Q: What does r2SCAN+U give for Sr$_{4}$Fe$_{2}$WMoO$_{12}$ in P$\bar{1}$?
A: The abs(m$_{spin}$) on Fe (SOC) is 3.88 Bohr magnetons and the abs(m$_{spin}$) on Mo (SOC) is 0.91 Bohr magnetons.